Computed values

AgPN2 [I-42d]
functional: DFT-r2SCAN
shear modulus: 88.5 GPa
modulus of elasticity: 231 GPa
Poisson's ratio σ: 0.31
mass density: 6.28 g cm⁻³
bulk modulus under hydrostatic loading: 198 GPa
elastic anisotropy (universal index): 0.37

KCu2H3P2O8F2 [C2/m]
functional: r2SCAN+U+rVV10
shear modulus: 28 GPa
modulus of elasticity: 73 GPa

Ba2ReO3N [Immm]
functional: DFT-r2SCAN
shear modulus: 68 GPa
modulus of elasticity: 175 GPa

Mg6Bi2AsN [Fm-3m, cubic]
functional: DFT-r2SCAN
shear modulus: 37.2 GPa
modulus of elasticity: 93.0 GPa
Poisson's ratio σ: 0.25
mass density: 5.27 g cm⁻³
bulk modulus under hydrostatic loading: 62.3 GPa
elastic anisotropy (universal index): 0.19

CrV(PO4)2F2 [P-1, triclinic]
functional: r2SCAN+U
shear modulus: 45.5 GPa
modulus of elasticity: 111 GPa
Poisson's ratio σ: 0.22
mass density: 3.36 g cm⁻³
bulk modulus under hydrostatic loading: 64.3 GPa
elastic anisotropy (universal index): 3.5

C8H8HoNO9 [P-1, triclinic]
functional: r2SCAN+rVV10
shear modulus: 11.8 GPa
modulus of elasticity: 31.7 GPa
Poisson's ratio σ: 0.35
mass density: 2.65 g cm⁻³
bulk modulus under hydrostatic loading: 31.7 GPa
elastic anisotropy (universal index): 7.2

RhZn5 [Cmmm, orthorhombic]
functional: DFT-r2SCAN
shear modulus: 44.2 GPa
modulus of elasticity: 119 GPa
Poisson's ratio σ: 0.34
mass density: 8.72 g cm⁻³
bulk modulus under hydrostatic loading: 127 GPa
elastic anisotropy (universal index): 2.5

Sr2NiCuSn4 [Amm2, orthorhombic]
functional: DFT-r2SCAN
shear modulus: 32.1 GPa
modulus of elasticity: 81.6 GPa
Poisson's ratio σ: 0.27
mass density: 6.45 g cm⁻³
bulk modulus under hydrostatic loading: 58.1 GPa
elastic anisotropy (universal index): 0.24

Sr3Ta2O8 [I41/a]
functional: DFT-r2SCAN
shear modulus: 52 GPa
modulus of elasticity: 135 GPa

Ag5TeO4 [C2/m, monoclinic]
functional: DFT-r2SCAN
shear modulus: 30.1 GPa
modulus of elasticity: 81.8 GPa
Poisson's ratio σ: 0.36
mass density: 8.25 g cm⁻³
bulk modulus under hydrostatic loading: 94.4 GPa
elastic anisotropy (universal index): 2.8

Y2CuAuSi2 [P-6m2, hexagonal]
functional: DFT-r2SCAN
shear modulus: 52.9 GPa
modulus of elasticity: 136 GPa
Poisson's ratio σ: 0.28
mass density: 6.93 g cm⁻³
bulk modulus under hydrostatic loading: 98.7 GPa
elastic anisotropy (universal index): 0.55

Mo5Cr [Cmmm]
functional: DFT-r2SCAN
shear modulus: 122 GPa
modulus of elasticity: 313 GPa
Poisson's ratio σ: 0.29
mass density: 9.77 g cm⁻³
bulk modulus under hydrostatic loading: 243 GPa
elastic anisotropy (universal index): 0.27

Zr2TiN [Immm, orthorhombic]
functional: DFT-r2SCAN
shear modulus: 77.8 GPa
modulus of elasticity: 199 GPa
Poisson's ratio σ: 0.28
mass density: 5.99 g cm⁻³
bulk modulus under hydrostatic loading: 146 GPa
elastic anisotropy (universal index): 0.44

LaPdZnAl2 [Imm2, orthorhombic]
functional: DFT-r2SCAN
shear modulus: 34.0 GPa
modulus of elasticity: 90.3 GPa
Poisson's ratio σ: 0.33
mass density: 5.99 g cm⁻³
bulk modulus under hydrostatic loading: 86.7 GPa
elastic anisotropy (universal index): 0.74

Na2ZnSiO4 [Pna2_1, orthorhombic]
functional: DFT-r2SCAN
shear modulus: 33.0 GPa
modulus of elasticity: 87.3 GPa
Poisson's ratio σ: 0.32
mass density: 3.37 g cm⁻³
bulk modulus under hydrostatic loading: 76.0 GPa
elastic anisotropy (universal index): 1.5
experimental value: Na2ZnSiO4 (Pc): density 3.4 g/cm³ (single crystal)

BaNiBi2 [Cmcm, orthorhombic]
functional: r2SCAN+rVV10
shear modulus: 24.3 GPa
modulus of elasticity: 63.6 GPa
Poisson's ratio σ: 0.31
mass density: 8.98 g cm⁻³
bulk modulus under hydrostatic loading: 54.8 GPa
elastic anisotropy (universal index): 0.13

K3Nd(PO4)2 [P2_1/m, monoclinic]
functional: DFT-r2SCAN
shear modulus: 26.6 GPa
modulus of elasticity: 69.2 GPa
Poisson's ratio σ: 0.30
mass density: 3.74 g cm⁻³
bulk modulus under hydrostatic loading: 56.6 GPa
elastic anisotropy (universal index): 1.3
experimental value: density 3.75 g/cm³ (monoclinic, from lattice constants)

AlSiP [R3m, rhombohedral]
functional: DFT-r2SCAN
shear modulus: 55.3 GPa
modulus of elasticity: 138 GPa
Poisson's ratio σ: 0.25
mass density: 2.32 g cm⁻³
bulk modulus under hydrostatic loading: 90.6 GPa
elastic anisotropy (universal index): 0.21

ordered MgHf0.5Zr1.5N3 [C2, monoclinic]
functional: DFT-r2SCAN
shear modulus: 158 GPa
modulus of elasticity: 383 GPa

KCeP4O12 [P2_1, monoclinic]
functional: r2SCAN+U
shear modulus: 33.3 GPa
modulus of elasticity: 80.3 GPa
Poisson's ratio σ: 0.21
mass density: 3.26 g cm⁻³
bulk modulus under hydrostatic loading: 44.6 GPa
elastic anisotropy (universal index): 0.40

SrCuN [Pnma, orthorhombic]
functional: DFT-r2SCAN
shear modulus: 36.8 GPa
modulus of elasticity: 94.6 GPa
Poisson's ratio σ: 0.29
mass density: 5.15 g cm⁻³
bulk modulus under hydrostatic loading: 73.9 GPa
elastic anisotropy (universal index): 0.20

Y2RhSi3 [P6_3/mmc, hexagonal]
functional: DFT-r2SCAN
shear modulus: 75.6 GPa
modulus of elasticity: 185 GPa
Poisson's ratio σ: 0.22
mass density: 5.31 g cm⁻³
bulk modulus under hydrostatic loading: 106 GPa
elastic anisotropy (universal index): 0.32

orthorhombic CaTiO3 [Pnma]
functional: DFT-r2SCAN
shear modulus: 113 GPa
modulus of elasticity: 283 GPa
Poisson's ratio σ: 0.25
mass density: 4.05 g cm⁻³
bulk modulus under hydrostatic loading: 191 GPa
elastic anisotropy (universal index): 0.04
experimental value: shear modulus 104 GPa (perovskite, isotropic aggregate), Poisson's ratio 0.25 (perovskite), density 4.0439 g/cm³ (perovskite, orthorhombic (Pcmn), 298 K, X-ray diffraction), bulk modulus 176 GPa

Ba2BiIrO6 [P-1, triclinic]
functional: DFT-r2SCAN
shear modulus: 42.4 GPa
modulus of elasticity: 115 GPa
Poisson's ratio σ: 0.36
mass density: 8.39 g cm⁻³
bulk modulus under hydrostatic loading: 137 GPa
elastic anisotropy (universal index): 0.30